Simulation summary

| crystal | symmetry | functional | CIE L* | color coordinate a* | colour coordinate b* | CIELAB chroma |
|---|---|---|---|---|---|---|
| orthorhombic FeCo2 | Cmmm, No. 65 | DFT (r2SCAN) | 78 | -1 | 0.00 | 1 |